Computed values

KAg2PO3S (space group Cm)
functional: r²SCAN
⟨d⟩ from the Ag site to its 3 NNs: 2.449 Å